Calculated properties

| formula | space group | theory | result |
|---|---|---|---|
| Ca2InSbAs | P21/m | r2SCAN+rVV10 | elastic constant (C11) 79.5 GPa; elastic constant (C12) 30.5 GPa; elastic constant (C13) 29.9 GPa; elastic constant (C22) 89.6 GPa; elastic constant (C23) 24.2 GPa; elastic constant (C33) 112 GPa |
| LiTcO4·3H2O | #186 | r2SCAN+rVV10 | elastic constant (C11) 72.2 GPa; elastic constant (C12) 28.1 GPa; elastic constant (C13) 11.5 GPa; elastic constant (C33) 34.6 GPa; elastic constant (C44) 13.3 GPa |
| B8 Nb7 Ru6 | #175 | DFT-r2SCAN | elastic constant (C11) 517 GPa; elastic constant (C12) 175 GPa; elastic constant (C13) 204 GPa; elastic constant (C33) 428 GPa; elastic constant (C44) 200 GPa |
| Ge2 Pt1 Y2 | #12 | DFT-r2SCAN | elastic constant (C44) 62.1 GPa; elastic constant (C55) 46.6 GPa; elastic constant (C66) 58.8 GPa; elastic constant (C15) -0.2 GPa; elastic constant (C25) 11.6 GPa; elastic constant (C35) 17.7 GPa |